crystal & space group & system & theory & remark & result \\
\hline
NiIrCl6 & C2 & - & r2SCAN+rVV10 & - & sliding energy barrier 1.23 meV Å⁻² \\
Fe2PtTa & I-4m2 & - & DFT (PBEsol) & - & net spin moment 0.89 μ_B/atom \\
CsNbO4Rb2 & I-42m & - & SevenNet-0+D3(BJ) (machine-learned potential) & - & frequency of the lowest Γ-point optical mode (negative values denote imaginary frequencies) 43.99 cm^-1 \\
TiAlO3 & R-3 & - & r2SCAN meta-GGA & - & frequency of the lowest Γ-point optical mode (negative values denote imaginary frequencies) -571.2 cm^-1 \\
AuMg2Rh & Fm-3m & - & r2SCAN meta-GGA & - & real part of the dielectric constant at a wavelength of 633 nm -7.7; ε″(633 nm) 10 \\
Na2PtC2 & P-3m1 & - & r2SCAN shifted to the HSE06 gap & - & calculated absorption onset energy minus bandgap 0.31 eV; maximum theoretical PV efficiency for a 0.5-micrometer-thick absorber (direct absorption only) 22.4 % \\
Al4As6BGa & Cm & at the lattice parameters of GaAl4BP6 & DFT (PBEsol) & without LO-TO splitting & ω_max(Γ) 665 cm^-1 \\
AgLa5Te8 & I-4 & - & r2SCAN+rVV10 & - & mean Ag Bader volume 22.4 Å³; mean La Bader volume 22.9 Å³; mean Te Bader volume 38.6 Å³ \\
Sc8Ni2Ag & C2/m & - & r2SCAN meta-GGA & - & per-atom electron population of the occupied Sc(3d) states 1.9; centre of gravity of the occupied Sc 3d states with respect to the Fermi energy -1.25 eV; per-atom electron population of the occupied Ni(3d) states 8.8; centre of gravity of the occupied Ni 3d states with respect to the Fermi energy -2.36 eV; per-atom electron population of the occupied Ag(4d) states 9.8; centre of gravity of the occupied Ag 4d states with respect to the Fermi energy -5.03 eV \\
AlCo4Nb & F-43m & - & PET-OMat-S (machine-learned potential) & - & v_L (polycrystal) 6.090 km s⁻¹; transverse elastic wave velocity in the polycrystal 2.966 km s⁻¹; Debye temperature from elastic constants 431.2 K \\
Ba2InNdS5 & Cmc21 & - & r2SCAN+rVV10 & - & nearest-neighbour In–S distance 2.41 Å; nearest-neighbour Nd–S distance 2.72 Å; nearest-neighbour Ba–S distance 3.15 Å \\
Ga0.923B0.077P & F-43m & random substitutional alloy & r2SCAN meta-GGA & - & ΔE_f -0.48 eV per atom \\